Calculated properties

We ran r2SCAN meta-GGA on tetragonal MgRh2Zn2 (P4/mbm, tetragonal) and found that its shortest Rh–Zn bond length is 2.50 Å and its shortest Mg–Zn bond length is 2.71 Å.
We ran r2SCAN meta-GGA on hexagonal ScTi5 (P-62m, hexagonal) and found that its optical dielectric constant (real part, 633 nm) is 0.92 and its Im(ε) at 633 nm is 28.
When monoclinic CaHK3O8P2 (C2/m, monoclinic) is calculated with r2SCAN meta-GGA, the potassium 3p occupation number per atom is 6.0, the centroid of the occupied K 3p PDOS (E_VBM = 0) is -11.40 eV, the hydrogen 1s occupation number per atom is 0.4, the centroid of the occupied H 1s PDOS (E_VBM = 0) is -7.42 eV, the phosphorus 3p occupation number per atom is 1.1 and the centroid of the occupied P 3p PDOS (E_VBM = 0) is -4.54 eV.
We ran r²SCAN+rVV10 on K2YP2S7 (C2) and found that its V/N is 25.7 Å3/atom.
When cubic Mo15Ta (Pm-3m, cubic) (under biaxial strain of +1.5% in the (001) plane) is calculated with r2SCAN meta-GGA (remark: doubtful), the strain energy is 12.62 meV atom⁻¹.
We ran r²SCAN with HSE06 band edges on the V_La defect in monoclinic Ca2LaNbO6 (Pc, monoclinic) (defect formation energy minimized over growth conditions) and found that its charge-state +1 formation energy (EF at the VB maximum) is 2.29 eV, its charge-state 0 formation energy (EF at the VB maximum) is 3.77 eV and its charge-state -3 formation energy (EF at the VB maximum) is 8.52 eV.
When trigonal C4K3S (P-3m1, trigonal) is calculated with r²SCAN+rVV10, the width of the transparency window above the lowest plasmon is 1.23 eV, the energy width of the hyperbolic regime is 1.10 eV, the CIELAB chroma is 21, the L* colour parameter is 27, the a* value is 19 and the CIELAB b* is -10.
We ran r²SCAN + SOC on tetragonal AcCd2NaO4 (I4/mmm, tetragonal) and found that its r2SCAN gap with SOC is 0.00 eV.
We ran r²SCAN+rVV10 on monoclinic AgGaSeTe (Cc, monoclinic) and found that its heat capacity per unit mass at constant volume and 298 K is 0.249 J g⁻¹ K⁻¹.
When a monoclinic SSc2Se2(0 1 0) slab (C2/m, monoclinic) (ScSe2-terminated, with Sc2S2 beneath) is calculated with r2SCAN meta-GGA, the directionally averaged tensile surface stress is 0.1 N/m.
When trigonal Ga2N2Nb3Ti (P3m1, trigonal) is calculated with r2SCAN meta-GGA, the EFG Vzz (Ti) is 1.43 ×10²¹ V/m², the EFG asymmetry (Ti) is 0.00, the Ti quadrupolar coupling magnitude is 8.54 MHz and the highest NQR transition frequency for Ti is 1.83 MHz.
We ran r²SCAN+rVV10 with HSE06 band edges on a Hf3Al3C5(0001) contact to SrZnO2(100), fit 2 (remark: this method failed a lab check: a barrier's change between two metals on one substrate) and found that its φBn is 1.84 eV and its φBp is 2.02 eV.